With HSE06, we obtain for C on O's site next to Zn on Ga's site in β-Ga2O3 (space group C2/m) a binding energy (energy released on pairing) for (C(O)–Zn(Ga))³⁺ from C(O)⁴⁺ + Zn(Ga)¹⁻ of 2.27 eV, a binding energy (energy released on pairing) for (C(O)–Zn(Ga))⁰ from C(O)¹⁺ + Zn(Ga)¹⁻ of 0.77 eV, a binding energy (energy released on pairing) for (C(O)–Zn(Ga))¹⁻ from C(O)⁰ + Zn(Ga)¹⁻ of -0.38 eV and a binding energy (energy released on pairing) for (C(O)–Zn(Ga))²⁻ from C(O)¹⁻ + Zn(Ga)¹⁻ of -0.81 eV.